DFT results

Compound & Symmetry & Case & Method & Remark & Result \\
\hline
Pt$_{2}$RhY$_{5}$ & Pbam & - & r2SCAN meta-GGA & - & ΔH$_{f}$ -0.94 eV atom⁻¹ \\
Co3Tc on amorphous ZrO2 & - & - & r²SCAN with HSE06 band edges & a learned potential made the glass; doubtful & p-type SBH 3.503 eV \\
Pb3Sn3Se4Te2 & C2/m & - & r2SCAN meta-GGA & - & ΔH$_{f}$ -0.47 eV atom⁻¹ \\
BaLa2O4 & Pnma & interstitial O & r²SCAN with HSE06 band edges & further charges may be stable & zero-phonon line (ZPL) for electron capture at q = 0 2.47 eV; classical electron capture barrier ΔE$_{b}$ (initial charge 0) 0.00 eV \\
AgCaSb$_{2}$ & P4/nmm & - & r²SCAN+rVV10 & - & 4d-projected electron count per Ag site in the occupied bands 9.8; occupied Ag 4d band center relative to the Fermi level -4.88 eV; 5s-projected electron count per Sb site in the occupied bands 1.8; occupied Sb 5s band center relative to the Fermi level -9.07 eV; 5p-projected electron count per Sb site in the occupied bands 3.9; occupied Sb 5p band center relative to the Fermi level -2.44 eV \\
KBa2P5O15 & Pc & - & r2SCAN meta-GGA & - & Fröhlich α (electrons) 3.68; binding energy of the electron polaron 169 meV; polaron effective mass m*$_{p}$ (electron) 1.2 mₑ; α$_{h}$ 18.2; mean energy of the longitudinal polar phonons 43 meV \\
LiHoP$_{4}$O$_{12}$ (lithium holmium tetraphosphate) & C2/c & - & r2SCAN meta-GGA & - & c$_{v}$ at 298 K 0.573 J/g·K \\
HfF$_{4}$ (hafnium tetrafluoride) & P2$_{1}$/c & T = 300 K & r2SCAN meta-GGA & - & lattice contribution to the thermal conductivity parallel to a 5.4 W/mK; lattice thermal conductivity along the b axis 5.2 W/mK; κ$_{L}$,c 4.0 W/mK \\
ZnO (zinc oxide) & F$\bar{4}$3m & - & r2SCAN meta-GGA & signs depend on the cell's orientation & Pockels coefficient r$_{41}$ 3.71 pm/V \\
Nb3CrC4 & Pm-3m & +2% biaxial strain in the (001) plane, other dimensions held & DFT (PBEsol) & - & lowest zone-center optical phonon frequency (negative if imaginary) 153.7 cm⁻¹ \\
LaSrTe$_{2}$ & R$\bar{3}$m & - & r²SCAN+rVV10 & - & Bader volume averaged over Sr sites 20.3 Å^3; Bader volume averaged over La sites 25.1 Å^3; Bader volume averaged over Te sites 47.3 Å^3 \\
WMo$_{3}$N$_{8}$ & P$\bar{6}$m2 & - & DFT (PBEsol) & - & transverse acoustic velocity v$_{T}$ in polycrystalline form 5.103 km/s; θ$_{D}$^el 800.2 K \\